MgZnTe2 (Pmn21) was studied in HSE06, where its calculated band gap equals 2.7 eV.
AlBP2 (P-4m2) was studied in PBEsol, where its calculated band gap equals 0.5 eV.
Within PBEsol, V3N (P6_322) (in the Ni3N lattice) is found to have a calculated band gap of 0.0 eV. In experiments on unstrained V3N (phase not stated), the band gap is 0 eV (metallic, no gap).
Within PBE0@PBE, a 2D form of ordered Sb2Se2.5S0.5 (uniaxial strain of +0.8% in the sheet plane, transverse to the shortest primitive vector) is found to have a calculated band gap of 2.1 eV.
Within PW91, SrSi2 (P6/mmm) (in the SrGa2 lattice) is found to have a calculated band gap of 0.0 eV. In the lab, unstrained SrSi2 (SrSi2 type, P4332) shows a band gap of 0.04 eV (thermal gap from carrier density at 180-300 K, Hall carrier density).
A 2D form of black As (number of layers: 1) was studied in r²SCAN+D3(BJ), where its calculated band gap equals 1.0 eV. Measurements on bulk As (black arsenic, Cmce) find a band gap of 0.3 eV (direct, bulk).
Zr3Ti2Si3 (P6_3/mcm) was studied in r2SCAN, where its calculated band gap equals 0.0 eV.
LiCaLaCl6 (P3) was studied in HSE06, where its calculated band gap equals 6.0 eV.